With HSE06+D3, we obtain for monoclinic BaSbI in P2₁/m a unit cell volume (Z = 4) of 430.8 Å³ and a volume per atom of 35.90 Å³.

With PBEsol, we obtain for hexagonal Fe₆VNb in P-6m2 a conventional cell volume of 89.99 Å³ and a number of formula units Z of 1.

Calculations on rhombohedral NiLa₂Si in R3m with HSE06 (remark: doubtful: it relaxed to a cell whose proportions differ from the given one's by over 8%) yield a cell volume V (hexagonal axes) of 339.1 Å³ and a number of atoms in the cell of 12.

With r2SCAN, we obtain for orthorhombic Ti₃SrO₇ in Cmce a conventional cell volume of 1037 Å³ and a number of atoms in the cell of 88.